Simulation summary

Q: What does rVV10 give for C13H6Se12 (P-1)?
A: The computed band gap is 0.25 eV.

Q: What does r2SCAN meta-GGA give for Ti2Nb4Zn3C3 (C2/c)?
A: The computed band gap is 0.00 eV.